Simulation summary

According to DD-r2SCANH with spin-orbit coupling, BiV3O9 (bismuth vanadium oxide) [C222_1] has a bandgap difference (lowest direct − fundamental, DD-r2SCANH) of 0.07 eV.